MgV$_4$S$_8$ (space group P-1, #2) by r²SCAN -> effective density of states in the valence band at 300 K 2.2e+19 cm^-3, separation of the two highest valence bands in the VBM spin channel 0.35 eV, E$_{VBM}$ − E$_{VBM}$(opposite spin) 0.34 eV